Computed values

Task: estimate the r2SCAN+rVV10 result for Sr2Ag4SnSb3 [P-4m2].
Answer: N(EF) 0.31 per eV per atom

Task: estimate the SevenNet-l3i5 (machine-learned potential) result for a Cl substitutional on O (ClO) (next to 2 Ge and 1 Ti) in orthorhombic TiGeO4 [Pmc2_1, orthorhombic] (1 out of 16).
Answer: substitutional energy 2.50 eV

Task: estimate the r2SCAN meta-GGA result for hexagonal In3Au2La3 [P-62m, hexagonal].
Answer: first-neighbor distance r(La–Au) 3.14 Å and first-neighbor distance r(In–In) 3.16 Å

Q: What does r2SCAN meta-GGA give for TaNi2Ga on 3C-SiC(001)?
A: The specific interface energy γi is 0.89 J m-2.

Task: estimate the r2SCAN meta-GGA result for monoclinic Ru2Bi3ScO9 [C2/m, monoclinic] (remark: doubtful: it includes the strain energy of another functional's geometry).
Answer: formation energy from the elements -1.41 eV/atom

Q: What does r2SCAN+U give for Ca3YMn4O12 [Pm]?
A: The Drude plasma energy ħΩ_p is 2.31 eV, the root mean square (RMS) electron velocity on the Fermi surface is 4.36 ×10⁵ m/s, the ρλ is 41.9 ×10⁻¹⁶ Ω m², the lowest free-carrier plasma energy is 2.08 eV, the Drude plasma energy (maximum over directions) is 2.58 eV and the product of resistivity and electron mean free path along the most favourable axis is 34.2 ×10⁻¹⁶ Ω m².

Q: What does r2SCAN shifted to the HSE06 gap give for orthorhombic InScMnS3 [Cmcm, orthorhombic]?
A: The n (E ∥ a, λ = 589 nm) is 3.28, the index of refraction for b-polarized light (589 nm) is 3.28 and the refractive index for 589 nm light polarised parallel to the c-axis is 3.22.

Task: estimate the HSE06 hybrid DFT result for triclinic GaS2 [P1, triclinic] (remark: doubtful).
Answer: calculated band gap 2.24 eV

Q: What does G0W0 with the Wannier-Mott model (from r2SCAN) give for ZnAlAsTe [Pmn21] (remark: with the binding by the Wannier-Mott model)?
A: The calculated optical band gap (G0W0-BSE) is 2.56 eV and the lowest direct exciton energy (G0W0+BSE) is 2.56 eV.

Q: What does r2SCAN meta-GGA give for Sc2GaAl2 [P4/mbm]?
A: The volume per atom is 19.1 Å3/atom.

Q: What does DFT (PBEsol) give for Fr2KSbH2F4 [I4/mmm]?
A: The harmonic mean of the directional hole effective masses is 0.896 mₑ.

Task: estimate the r2SCAN+rVV10 result for the BP(110)/BPO4(100) interface.
Answer: ideal work of separation (W_sep) 0.505 J m-2, shortest nearest-neighbour distance across the interface 1.48 Å and interface dipole Δ -1.07 eV

Task: estimate the r2SCAN meta-GGA result for tetragonal AlAu4La2Si3 [P-4m2, tetragonal].
Answer: Drude plasma energy ħΩ_p 4.55 eV, root mean square (RMS) electron velocity on the Fermi surface 7.15 ×10⁵ m/s, ρλ 17.7 ×10⁻¹⁶ Ω m², lowest free-carrier plasma energy 3.49 eV, Drude plasma energy (maximum over directions) 4.99 eV and product of resistivity and electron mean free path along the most favourable axis 14.7 ×10⁻¹⁶ Ω m²

Task: estimate the r2SCAN+rVV10 result for SiBNH glass (atomic ratio Si:B:N:H = 5:60:27:8, ρ = 2.475 g/cm³) (remark: a learned potential made the glass).
Answer: mean Born effective charge of boron 0.84 e, mean Born effective charge of hydrogen -0.17 e, mean Born effective charge of nitrogen -2.41 e and mean Born effective charge of silicon 2.89 e

Q: What does r2SCAN meta-GGA give for monoclinic Au3Ba6Br2 [C2/m, monoclinic]?
A: The 5p-projected electron count per Ba site in the occupied bands is 6.0, the mean energy of the filled barium 5p states measured from the Fermi level is -14.66 eV, the 5d-projected electron count per Au site in the occupied bands is 9.8, the mean energy of the filled gold 5d states measured from the Fermi level is -4.85 eV, the 4p-projected electron count per Br site in the occupied bands is 5.8 and the mean energy of the filled bromine 4p states measured from the Fermi level is -5.58 eV.

Task: estimate the r2SCAN meta-GGA result for rhombohedral ZnV2C [R3m, rhombohedral].
Answer: maximum ρλ over the transport axes 31.7 ×10⁻¹⁶ Ω m²

Q: What does r2SCAN meta-GGA give for rhombohedral LaCa4 [R-3m, rhombohedral]?
A: The total magnetic moment per atom is 0.00 μB/atom.

Task: estimate the r2SCAN meta-GGA result for tetragonal CoMn2CrN [P4/mmm, tetragonal].
Answer: maximum ρλ over the transport axes 22.3 ×10⁻¹⁶ Ω m² and spin polarization of the current 29 %

Q: What does DFT (PBEsol) give for trigonal W3Ti2TaC3 [P3m1, trigonal] (remark: without LO-TO splitting)?
A: The maximum zone-center phonon frequency (no LO-TO splitting) is 697 cm^-1.

Task: estimate the DFT (PBEsol) result for orthorhombic Ir3Sc2Si4 [Cmce, orthorhombic].
Answer: formation energy from the elements -0.99 eV/atom

Q: What does DFT (PBEsol) give for the hexagonal BiAgBa (11-20) surface [P6_3/mmc, hexagonal] (film thickness 9.8 Å)?
A: The surface energy is 0.68 J m-2.

Task: estimate the r2SCAN meta-GGA result for the rhombohedral ZnGeAs2 (01-12) surface [R3m, rhombohedral] (top layer 2 As, then Ge and, on the other side, top layer Zn, then Ge).
Answer: average surface energy 0.66 J m-2 and mean direction-averaged surface stress (tensile positive) 0.7 N/m

Task: estimate the r2SCAN with spin–orbit coupling result for electron transport in chalcopyrite ZnGeSb2 [I-42d, tetragonal] (remark: The undoped crystal's own electrons and holes change the coefficient by 10 μV/K or more up to 10¹⁸ per cm³ at 300 K, up to 10¹⁹ at 600 K and up to 10²⁰ at 900 K, and the second set's often at heavier doping and lower temperature too. Those values hang on the gap, and on giving electrons and holes the same relaxation time. r2SCAN usually makes a gap too narrow. HSE06 gives these bands a gap of 0.47 eV).
Answer: Seebeck coefficient (1e+18 cm⁻³ doping, 900 K) -106 uV/K, Seebeck coefficient (1e+19 cm⁻³ doping, 900 K) -160 uV/K, Seebeck coefficient (1e+20 cm⁻³ doping, 900 K) -209 uV/K and Seebeck coefficient (1e+21 cm⁻³ doping, 900 K) -90 uV/K

Task: estimate the r2SCAN meta-GGA result for trigonal Ir2AgO6 [P-31m, trigonal].
Answer: Curie–Weiss θ 60 K